Computed values

PBEsol+DMFT predicts that PtPd2Cd (space group Cmmm) has a Sommerfeld coefficient of 7.056 mJ/(mol K²).
r2SCAN meta-GGA gives Ba2Pd2In3 (space group C2/m, #12) an E_above_hull of 34 meV/atom, an atomisation energy per atom of 3.43 eV/atom, a DOS(E_F) of 0.53 per eV per atom, a bare Sommerfeld coefficient of 8.82 mJ/(mol K²) and a calculated density of 7.16 g/cc.